At the r²SCAN+rVV10 level, MgMn2As2 [P-3m1] shows a DOS effective mass of electrons mde of 4.07 m_0, a m*e along the lightest axis of 1.16 m_0, a maximum directional electron effective mass of 1.29 m_0, an energy separation to the next conduction band at the CBM of 0.65 eV, a density of states effective mass of holes mdh of 1.39 m_0 and a hole effective mass in the lightest direction of 0.30 m_0.